Simulation summary

| Crystal | Space group | Theory | Width of the hyperbolic range of photon energy [eV] | Chroma C* | Lightness L* | Redness a* | Yellowness b* | Least plasma energy over polarisations [eV] |
|---|---|---|---|---|---|---|---|---|
| ZrAl3-type Pd$_{3}$In | I4/mmm | r2SCAN | 0.00 | 6.6 | 84 | 0.00 | 7 | 3.14 |
| orthorhombic MgPtSi | Pnma | r2SCAN | 0.00 | 11 | 81 | 4 | 11 | 4.52 |
| Sc5Sb4Se | Immm | r2SCAN | 0.00 | 1 | 71 | -1 | 0.0 | 2.78 |
| orthorhombic TbGa | Cmcm | r2SCAN | 0.00 | 6 | 72 | 0.00 | 6 | 2.52 |